Formula, Space group, System, Theory, Result
Br9 Cs3 Tl1 V2, C2/m, -, r2SCAN+U+rVV10, minimum V–Br interatomic distance 2.53 Å; minimum Tl–Br interatomic distance 3.07 Å; minimum Cs–Br interatomic distance 3.79 Å
Pt5GaP, P4/mmm, -4.5% uniaxial strain along [110], hybrid DFT (HSE06), lowest ω_opt(Γ) (< 0 if imaginary) 60.57 cm^-1